r²SCAN+rVV10 run on monoclinic Ce₂PuI₆ [C2/m] finished: μ_0M = 0.32 T
r²SCAN+U run on orthorhombic BaY₂NiO₅ [Immm], at 300 K finished: κ_ph ∥ a = 4.0 W/m·K, lattice thermal conductivity along [010] = 3.4 W/m·K, κ_L along c = 2.7 W/m·K
HSE06 hybrid DFT run on MgZn2In2Se6 [P1], -1% biaxial strain in the (100) plane finished: calculated E_g (direct) = 1.929 eV, elastic strain energy = 1.136 meV/atom, direction-averaged in-plane stress σ_ip (positive for tension) = -0.689 GPa
r²SCAN+rVV10 run on rhombohedral K₃Tl₃CdI₈ [R3̄m] finished: ⟨V_Bader⟩(K) = 22.8 Å^3, ⟨V_Bader⟩(Tl) = 34.2 Å^3, ⟨V_Bader⟩(Cd) = 19.3 Å^3, ⟨V_Bader⟩(I) = 53.1 Å^3
r2SCAN meta-GGA run on TlCaO2Cl [P21/m] finished: E above hull = 55 meV/atom, atomisation energy per atom = 4.05 eV atom⁻¹, density = 4.88 g/cm^3, heat of formation with spin-orbit effects included = -1.803 eV atom⁻¹
r2SCAN meta-GGA run on tetragonal CuScTeO₆ [P4₂nm] finished: average partial charge on copper by Bader partitioning = 1.53 e, average partial charge on scandium by Bader partitioning = 2.15 e, average partial charge on tellurium by Bader partitioning = 3.45 e, average partial charge on oxygen by Bader partitioning = -1.19 e
r²SCAN with HSE06 band edges run on SrAs2O6 [P-31m], As vacancy, in the growth that favours it most finished: E_form (E_F at midgap) = 7.91 eV
r2SCAN meta-GGA run on rhombohedral Ca₂ZrSnO₆ [R3] finished: second-order elastic constant C11 = 298 GPa, second-order elastic constant C12 = 131 GPa, second-order elastic constant C13 = 104 GPa, second-order elastic constant C33 = 203 GPa, second-order elastic constant C44 = 86.9 GPa, second-order elastic constant C14 = -3.1 GPa
HSE06 hybrid DFT run on trigonal Ta₂HfSiC₄ [P3m1] finished: density of states within about 0.2 eV of the Fermi energy = 0.273 states/eV per atom, modulus of rigidity (Hill average) = 70.17 GPa, Young's modulus E in the Hill approximation = 189.0 GPa, C11 = 333.3 GPa, C12 = 132.2 GPa, C13 = 134.1 GPa
r2SCAN meta-GGA run on tetragonal VPd₈ [I4/mmm] finished: NN Pd–Pd separation = 2.68 angstrom, minimum vanadium–palladium bond distance d_min = 2.71 angstrom
r2SCAN meta-GGA run on orthorhombic La₂ScZrPt₂ [Ibam] finished: interband contribution to ε_2 at 0.5 eV = 53, interband contribution to ε_2 at 0.75 eV = 21, interband contribution to ε_2 at 1 eV = 13, interband contribution to ε_2 at 1.25 eV = 18, interband contribution to ε_2 at 1.5 eV = 20, interband contribution to ε_2 at 2 eV = 18
r2SCAN meta-GGA run on orthorhombic Ba₃Rh₃In [Cmcm] finished: real relative permittivity (n² − k²) at 633 nm = 2.1, dielectric loss factor ε″ at 633 nm wavelength = 18
r2SCAN meta-GGA run on orthorhombic MgAg₂Au₃(131) slab [Cmmm] finished: workfunction = 4.55 eV
r²SCAN+rVV10 run on monoclinic Rb₂PaU₂Se₆ [C2/m] finished: total magnetic moment per atom = 0.64 μB per atom
r²SCAN+rVV10 run on monoclinic Ag₂HgGeTe₃S [Cm] finished: b-axis electron effective mass = 0.096 m0, conduction-band effective mass at 15° from the normal to the (001) plane = 0.16 m0, m_e* (15° from [100]) = 0.24 m0
MGGAC run on tetragonal ordered PbS₀.₂₅Se₀.₅Te₀.₂₅ [I4̄m2] finished: calculated E_g (direct) = 0.568 eV
r2SCAN meta-GGA run on Ca2ScPt3Si4 [P-4m2] finished: bulk resistivity times mean free path along the axis where the product is largest = 26.5 ×10⁻¹⁶ Ω m²
r2SCAN meta-GGA run on orthorhombic Pd₂PtAg₅ [Pbam] finished: ΔH_f = -0.05 eV atom⁻¹
r2SCAN meta-GGA run on ReCoB [Pnma] finished: absorption cross section per unit volume of a small sphere in water from 400 to 700 nm = 10 μm²/μm³, absorption cross section per unit volume of a small sphere in water from 700 to 1350 nm = 2.7 μm²/μm³
r²SCAN+rVV10 and r²SCAN run on triclinic ZnIn₂TeSe₃ [P1] finished: electron Fröhlich coupling constant = 0.373, electron polaron binding energy = 9.0 meV, polaronic electron mass = 0.15 m0, hole Fröhlich coupling constant = 0.701, binding energy of the hole polaron = 17 meV, effective LO phonon energy ħω_LO = 24 meV
HSE06 hybrid DFT run on tetragonal CaBi [P4/mmm], neutral native Bi interstitial, 32-atom cell finished: density of states within about 0.4 eV of the Fermi energy = 0.255 states/eV per atom
r2SCAN meta-GGA run on hexagonal LaYGa₆ [P6̄m2] finished: second-order elastic constant C11 = 115 GPa, second-order elastic constant C12 = 45.9 GPa, second-order elastic constant C13 = 50.2 GPa, second-order elastic constant C33 = 136 GPa, second-order elastic constant C44 = 60.4 GPa
DD-RSH-CAM run on monoclinic SrBi₂O₄ [C2/m], missing O atom, site 4i at 0.33 0 0.58 finished: zero-phonon line for hole capture in charge state +1 = 2.78 eV, Franck-Condon shift d_FC for capture of a hole by a center of charge +1 = 1.93 eV, avg. phonon energy (h⁺ capture at q = +1) = 29 meV, lower-bound Huang-Rhys factor for capture of a hole by the defect with charge +1 = 66.6, classical barrier height E_b for nonradiative h⁺ capture at q = +1 = 0.10 eV, emission peak energy for radiative hole capture in charge state +1 = 0.86 eV
HSE06 hybrid DFT run on HfZrO4 [Pc], La on Hf's site next to Sc on Hf's site, an ordered alloy finished: E_b (Fermi energy at mid-gap, isolated defects minus complex) = -0.09 eV, E_b (Fermi energy at the conduction band edge, isolated defects minus complex) = -0.09 eV
HSE06 hybrid DFT run on tetragonal K₄WO₅ [I4], -1% biaxial strain in the (110) plane finished: cell volume per atom = 17.9 Å^3/atom
r2SCAN meta-GGA run on orthorhombic ordered Cs₀.₇₅Na₀.₂₅Si [Cmcm] finished: electric field gradient (EFG) V_zz at sodium nuclei = -2.16 ×10²¹ V/m², η of the EFG at Na = 0.08, Na quadrupolar coupling magnitude = 5.42 MHz, maximum sodium nuclear quadrupole resonance (NQR) frequency = 2.71 MHz
r²SCAN+U run on monoclinic titanium(III) borate [C2/c] finished: average spin moment per Ti atom including induced moments = 1 μB
r²SCAN+rVV10 run on Pnma InSbS3(001) on P4/nmm SrTiN2(001) finished: work of separation per unit area = 0.385 J/m^2, minimum distance across the interface d_min = 2.89 angstrom, dipole-induced potential shift at the interface = 1.42 eV
r2SCAN meta-GGA run on Nb2CTeSe [P3m1] finished: maximum phonon energy = 72 meV
SCAN run on A15 Nb3Ge [Pm-3n] finished: ΔH_f = -0.36 eV atom⁻¹
r2SCAN meta-GGA run on hexagonal CsGdO₂ [P6₃/mmc] finished: minimum gadolinium–oxygen bond distance d_min = 2.37 angstrom, minimum cesium–oxygen bond distance d_min = 3.08 angstrom
r2SCAN meta-GGA run on CuAu-ordered In₀.₅Ga₀.₅P, at 300 K finished: heat-carrier mean free path (median) = 500 nm, median phonon group velocity (heat-carrying modes) = 2.5 km s⁻¹, thermal-conductivity-weighted median phonon lifetime = 190 ps